DFT results

With DFT (r2SCAN), we obtain for Zn2SeS (P3m1) an a-axis CTE at 300 K of 8.1 ppm/K, a thermal expansion coefficient along the b axis at 300 K of 8.1 ppm/K and an axial thermal expansivity α$_{c}$ at 300 K of 6.8 ppm/K.
With DFT (r2SCAN), we obtain for Sr3MgGeN4 (Pnna) an a-axis CTE at 300 K of 6.6 ppm/K, a thermal expansion coefficient along the b axis at 300 K of 8.2 ppm/K and an axial thermal expansivity α$_{c}$ at 300 K of 16.2 ppm/K.